r2SCAN meta-GGA gives NiAs-type AlAs a volume of the unit cell (Z = 2) of 72.28 Å³.